Crystal  Symmetry  Theory  Remark  Result
SnTiRu2  P63/mmc  Boltzmann equation in r2SCAN+rVV10  without scattering by electrons; metallic, and in good metals electrons carry most of the heat; the lattice part leaves out scattering by electrons, so may be too high  ratio of the best direction's lattice thermal conductivity to the worst's at 300 K by the Boltzmann equation in r2SCAN 1.18; lattice thermal conductivity in its worst direction at 300 K by the Boltzmann equation in r2SCAN 3.58 W/(m K); mean lattice thermal conductivity in r2SCAN with dispersion forces at 300 K 4 W/(m K)
Hg2Ge2AsP3  C2  Boltzmann equation in r2SCAN  without scattering by electrons  ratio of the best direction's lattice thermal conductivity to the worst's at 300 K by the Boltzmann equation in r2SCAN 1.11; lattice thermal conductivity in its worst direction at 300 K by the Boltzmann equation in r2SCAN 1.88 W/(m K); mean lattice thermal conductivity in r2SCAN at 300 K 2 W/(m K)
W5N6  P63/mcm  Boltzmann equation in r2SCAN  without scattering by electrons; metallic, and in good metals electrons carry most of the heat; the lattice part leaves out scattering by electrons, so may be too high  ratio of the best direction's lattice thermal conductivity to the worst's at 300 K by the Boltzmann equation in r2SCAN 1.35; lattice thermal conductivity in its worst direction at 300 K by the Boltzmann equation in r2SCAN 43.83 W/(m K); mean lattice thermal conductivity at 300 K by the Boltzmann equation in r2SCAN 53.97 W/(m K); mean lattice thermal conductivity in r2SCAN at 300 K in grains of 20 nm 9.88 W/(m K)